Calculated properties

| compound | symmetry | method | result |
|---|---|---|---|
| Au7Al3 | C2/m | PBEsol | unit cell volume (20 atoms) 332.9 Å³ |
| IrS2 | Pnma | PBE+D3(BJ) | unit cell volume 397.2 Å³; number of atoms in the cell 24 |
| cubic In₃O₄ (indium oxide) | Fd3̄m, No. 227 | PET-OMat-S (machine-learned potential) | conventional cell volume 825.7 Å³; number of atoms in the cell 56 |
| tetragonal YCu₄Al₂ intermetallic | I4/mmm, No. 139 | PET-MAD-S 1.6 (machine-learned potential) | unit cell volume 206.5 Å³; number of formula units Z 2 |
| olivine Tm₂ZnS₄ | - | PBEsol | conventional cell volume 629.2 Å³; number of atoms in the cell 28 |
| cubic TiAuTl intermetallic | F4̄3m, No. 216 | r2SCAN | volume of the conventional unit cell 256.7 Å³; number of formula units Z 4 |
| orthorhombic BiInS₂Te | Imm2, No. 44 | PET-OMAD-S (machine-learned potential) | unit cell volume (Z = 4) 658.3 Å³ |
| orthorhombic Fe₇WNi₂ intermetallic | Amm2, No. 38 | PBEsol | unit-cell volume 225.6 Å³; number of formula units Z 2; volume per atom 11.28 Å³ |
| zircon-type holmium orthovanadate | - | r²SCAN+D3 | cell volume 311.8 Å³; number of formula units Z 4; volume per atom 12.99 Å³ |
| Cd2HgBe2S5 | R3m | SevenNet-0+D3(BJ) (machine-learned potential) | cell volume (hexagonal axes, 30 atoms) 619.0 Å³ |
| tetragonal LuPtIn₂ intermetallic | P4/mmm, No. 123 | PBEsol | cell volume V (4 atoms) 81.01 Å³; volume per atom 20.25 Å³ |
| magnesium aluminate spinel | Fd3̄m, No. 227 | r2SCAN | conventional cell volume 528.1 Å³; number of atoms in the cell 56 |
| Pb2HfRuO6 | P4/mmm | MACE-MPA-0 (machine-learned potential) | cell volume V (10 atoms) 136.9 Å³ |
| zinc-blende ZnPo | - | r2SCAN | cell volume (8 atoms) 255.1 Å³ |
| trigonal SnWS₂Se₂ | P3m1, No. 156 | rVV10 | unit cell volume (Z = 1) 135.8 Å³ |
| rhombohedral zirconium monoboride | R3̄m, No. 166 | r2SCAN | unit cell volume (hexagonal axes, 12 atoms) 166.9 Å³ |